{"formula": "half-Heusler TbNiSb", "sg": "F-43m", "xc": "r2SCAN", "Fröhlich coupling constant α for electrons": 0.210, "binding energy of the electron polaron [meV]": 4.9, "hole Fröhlich parameter αh": 0.128, "stabilisation energy of the hole polaron [meV]": 3.0, "hole polaron effective mass [mₑ]": 0.35, "average LO phonon energy [meV]": 23}
{"formula": "Ag3Bi3SnS8", "sg": "R-3m", "xc": "r2SCAN", "Fröhlich coupling constant α for electrons": 1.26, "binding energy of the electron polaron [meV]": 32, "electron polaron effective mass [mₑ]": 0.91, "hole Fröhlich parameter αh": 0.954, "stabilisation energy of the hole polaron [meV]": 25, "hole polaron effective mass [mₑ]": 0.43}
{"formula": "Ba4OF6", "sg": "No. 137", "xc": "r2SCAN", "Fröhlich coupling constant α for electrons": 3.90, "binding energy of the electron polaron [meV]": 181, "electron polaron effective mass [mₑ]": 1.4, "average LO phonon energy [meV]": 44}
{"formula": "GaOF", "sg": "No. 92", "xc": "r2SCAN", "Fröhlich coupling constant α for electrons": 1.90, "binding energy of the electron polaron [meV]": 128, "electron polaron effective mass [mₑ]": 0.53, "hole Fröhlich parameter αh": 5.72, "average LO phonon energy [meV]": 66}
{"formula": "BeZnSn2As4", "sg": "No. 82", "xc": "r2SCAN", "Fröhlich coupling constant α for electrons": 0.065, "binding energy of the electron polaron [meV]": 1.9, "electron polaron effective mass [mₑ]": 0.069, "hole Fröhlich parameter αh": 0.131, "stabilisation energy of the hole polaron [meV]": 3.8, "hole polaron effective mass [mₑ]": 0.26}
{"formula": "Sr2SnO2S2", "sg": "No. 12", "xc": "r2SCAN", "Fröhlich coupling constant α for electrons": 1.82, "binding energy of the electron polaron [meV]": 74, "electron polaron effective mass [mₑ]": 0.55, "hole Fröhlich parameter αh": 3.89, "stabilisation energy of the hole polaron [meV]": 162, "average LO phonon energy [meV]": 40}
{"formula": "Ca2ZnP2", "sg": "No. 36", "xc": "r2SCAN", "Fröhlich coupling constant α for electrons": 0.746, "binding energy of the electron polaron [meV]": 29, "electron polaron effective mass [mₑ]": 0.43, "hole Fröhlich parameter αh": 0.796, "stabilisation energy of the hole polaron [meV]": 31, "hole polaron effective mass [mₑ]": 0.53}
{"formula": "Na4OBr2", "sg": "I4/mmm", "xc": "r2SCAN", "Fröhlich coupling constant α for electrons": 3.15, "binding energy of the electron polaron [meV]": 89, "electron polaron effective mass [mₑ]": 0.66, "hole Fröhlich parameter αh": 12.1, "average LO phonon energy [meV]": 27}